{"compound": "LuTmS3", "space_group": "R3, No. 146", "method": "r²SCAN", "unit cell volume (hexagonal axes) [Å³]": 746.7, "number of formula units Z": 6, "volume per atom [Å³]": 24.89}
{"compound": "LiGeIrO4", "space_group": "Imma, No. 74", "method": "GGA-PBEsol", "cell volume V [Å³]": 301.3, "number of atoms in the cell": 28, "volume per atom [Å³]": 10.76}
{"compound": "Re2PrC2", "space_group": "Fddd, No. 70", "method": "r²SCAN", "unit cell volume (Z = 8) [Å³]": 580.8}
{"compound": "PbSiF6", "space_group": "R-3", "method": "r²SCAN", "cell volume (hexagonal axes) [Å³]": 326.2, "number of atoms in the cell": 24}
{"compound": "Zr2Au3Zn3", "space_group": "R3m", "method": "r²SCAN", "unit-cell volume (hexagonal axes) [Å³]": 417.1, "number of formula units Z": 3, "volume per atom [Å³]": 17.38}
{"compound": "Mg2NaK3Si2O8", "space_group": "C2, No. 5", "method": "r²SCAN+rVV10", "unit cell volume [Å³]": 455.4, "number of formula units Z": 2, "volume per atom [Å³]": 14.23}
{"compound": "Na3KCs2H4F2", "space_group": "C2, No. 5", "method": "GGA-PBEsol", "conventional cell volume [Å³]": 475.7, "number of atoms in the cell": 24}
{"compound": "PdPtSb2", "space_group": "P-3m1", "method": "HISS", "cell volume (Z = 1) [Å³]": 81.38, "volume per atom [Å³]": 20.35}
{"compound": "NaSrRhF6", "space_group": "P312", "method": "GGA-PBEsol", "unit cell volume [Å³]": 135.4, "number of formula units Z": 1}
{"compound": "Sn2InPd8", "space_group": "C2/m, No. 12", "method": "HSE03", "unit-cell volume [Å³]": 361.5, "number of atoms in the cell": 22}
{"compound": "LiGe2P3", "space_group": "Cm, No. 8", "method": "LDA", "unit-cell volume [Å³]": 472.6, "number of atoms in the cell": 24}
{"compound": "AlCu4Y5", "space_group": "P4/mmm, No. 123", "method": "PET-OMat-S (machine-learned potential)", "conventional cell volume (Z = 1) [Å³]": 214.5}
{"compound": "MgCd4SeTe4", "space_group": "Imm2", "method": "r²SCAN+SOC", "unit cell volume [Å³]": 668.6, "number of formula units Z": 2}
{"compound": "BaCuO2 (barium cuprate)", "space_group": "Cmmm, No. 65", "method": "r²SCAN", "volume of the conventional unit cell [Å³]": 120.5, "number of atoms in the cell": 8, "volume per atom [Å³]": 15.07}
{"compound": "Ga5FeHf", "space_group": "P4/mmm, No. 123", "method": "PET-OMAD-S (machine-learned potential)", "volume of the unit cell (7 atoms) [Å³]": 108.9, "volume per atom [Å³]": 15.56}
{"compound": "Cu2Pt7", "space_group": "P-31m, No. 162", "method": "PET-OMAD-S (machine-learned potential)", "conventional cell volume [Å³]": 128.7, "number of atoms in the cell": 9}